TiAt2O7 in Cmcm by r2SCAN => zz component of the Ti electric-field-gradient tensor in its principal axis system -5.73 ×10²¹ V/m², Ti quadrupolar asymmetry parameter η$_{Q}$ 0.07, unsigned quadrupole coupling constant (QCC) of Ti 34.2 MHz, max. NQR freq. (Ti) 7.33 MHz, zz component of the At electric-field-gradient tensor in its principal axis system -66.3 ×10²¹ V/m², At quadrupolar asymmetry parameter η$_{Q}$ 0.67
Y7Ir2Te2 in Imm2, +0.5% biaxial strain in the (010) plane by r2SCAN => density of states within about 0.4 eV of the Fermi energy 0.742 states/eV per atom, E$_{strain}$ 0.462 meV/atom, average in-plane normal stress (+ tensile, − compressive) 0.572 GPa